Calculated properties

Within SevenNet-0 (machine-learned potential), hafnium tungsten oxide (HfWO₅) (C2/m, no. 12) (ordered, space group Cm, 71% unlike pairs) is found to have a relative energy E_rel (reference: Pm ordering) of -54.25 meV/atom.